ScHfP2 (space group P4/mmm, No. 123) / GGA-PBEsol / unit cell volume: 70.53 Å³ / number of atoms in the cell: 4 / volume per atom: 17.63 Å³